DFT results

LaMgGa3 (Cmcm)
functional: r2SCAN meta-GGA
volume-normalized absorption cross section of a small nanosphere in water (400–700 nm): 13 μm²/μm³
volume-normalized absorption cross section of a small nanosphere in water (700–1350 nm): 5.7 μm²/μm³

MgTe2(110)/CuGaSe2(110) junction
functional: r2SCAN+rVV10
interfacial work of separation: 0.459 J m⁻²
shortest interatomic distance across the interface: 2.60 angstrom
interface dipole: -0.234 eV

RuCoSr2O6 (C2/m), T/K = 300
functional: r2SCAN+U
a-axis phonon thermal conductivity κph: 3.7 W/(m·K)
κph ∥ b: 4.4 W/(m·K)
κ_lat (c axis): 4.4 W/(m·K)

MgPd5Al4 (P4/mmm), (110) surface, 4.3 Å film
functional: r2SCAN meta-GGA
remark: doubtful
density of states within about 0.2 eV of the Fermi energy: 0.423 states/eV per atom

AlGaO3 (R32), F_O defect, Wyckoff 9d, x = 0.32, y = 0, z = 0, optimal growth conditions for forming this defect
functional: r2SCAN with HSE06 band edges
remark: further charges may be stable
energy of defect formation with the Fermi level at the gap centre: 0.05 eV

TlH5P2O8 (C2/c)
functional: r2SCAN meta-GGA
average Bader charge of Tl: 0.90 e
average Bader charge of H: 0.67 e
average Bader charge of P: 3.88 e
average Bader charge of O: -1.50 e

MnSbO4 (Pnc2)
functional: r2SCAN+U
upper limit of the energy barrier to polarisation reversal: 224 meV atom⁻¹

TiAg2RbF8 (P-1)
functional: r2SCAN meta-GGA
E_hull: 70 meV atom⁻¹
E_coh per atom: 4.08 eV per atom
ρ: 4.23 g/cm3

Y2PdAl3 (P63/mmc)
functional: r2SCAN meta-GGA
imaginary part of the interband dielectric function at 0.5 eV: 78
imaginary part of the interband dielectric function at 0.75 eV: 51
imaginary part of the interband dielectric function at 1 eV: 25
imaginary part of the interband dielectric function at 1.25 eV: 20
imaginary part of the interband dielectric function at 1.5 eV: 17
imaginary part of the interband dielectric function at 2 eV: 18

Zn2MgSc3 (P4/mmm)
functional: r2SCAN meta-GGA
E_hull: 6 meV atom⁻¹
E_coh per atom: 3.07 eV per atom
ρ: 4.00 g/cm3

Mo4BeB3 (Pmm2)
functional: r2SCAN meta-GGA
DOS at EF: 0.40 per eV per atom

Ti3AlB4N2 (P63/mmc), (10-14) surface
functional: r2SCAN meta-GGA
electron work function: 4.0 eV